{"compound": "scandium aluminum nitride (Sc2AlN3)", "space_group": "Immm, orthorhombic", "method": "PBEsol", "unit-cell volume (12 atoms) [Å³]": 123.5}
{"compound": "intermetallic CuCdBi", "space_group": "F-43m, cubic", "method": "MACE-MPA-0 (machine-learned potential)", "unit-cell volume (12 atoms) [Å³]": 280.2, "volume per atom [Å³]": 23.35}
{"compound": "Ta2ReRu", "space_group": "Fm-3m", "method": "PBE", "unit-cell volume [Å³]": 258.7, "number of formula units Z": 4, "volume per atom [Å³]": 16.17}
{"compound": "intermetallic LaY", "space_group": "P-6m2, hexagonal", "method": "SevenNet-0 (machine-learned potential)", "unit-cell volume (2 atoms) [Å³]": 69.86, "volume per atom [Å³]": 34.93}
{"compound": "TiOF2 (titanium oxydifluoride)", "space_group": "P4/mmm, tetragonal", "method": "PET-OMat-S (machine-learned potential)", "unit-cell volume (4 atoms) [Å³]": 57.64}
{"compound": "Ag2B", "space_group": "Immm", "method": "r2SCAN-L", "unit-cell volume [Å³]": 89.46, "number of formula units Z": 2}
{"compound": "yttrium zirconium nitride (Y2Zr3N4)", "space_group": "R-3m, rhombohedral", "method": "r2SCAN", "unit-cell volume (hexagonal axes, Z = 3) [Å³]": 395.6, "volume per atom [Å³]": 14.65}
{"compound": "BaCaHf2O6", "space_group": "I-42m", "method": "r2SCAN+D3(BJ)-ATM", "unit-cell volume [Å³]": 272.8, "number of atoms in the cell": 20}
{"compound": "Cu2Rb2Cl3Br3", "space_group": "Cm, monoclinic", "method": "LDA", "remark": "doubtful", "unit-cell volume (20 atoms) [Å³]": 463.7, "volume per atom [Å³]": 23.19}
{"compound": "Mo3Ti18CsC18O6", "space_group": "P-62m, hexagonal", "method": "r2SCAN", "unit-cell volume [Å³]": 532.2, "number of atoms in the cell": 46}
{"compound": "CoAs2 (cobalt diarsenide)", "space_group": "Fdd2, orthorhombic", "method": "r2SCAN", "unit-cell volume (48 atoms) [Å³]": 736.8}
{"compound": "P2S3", "space_group": "P-1", "method": "LDA", "unit-cell volume [Å³]": 422.9, "number of atoms in the cell": 20}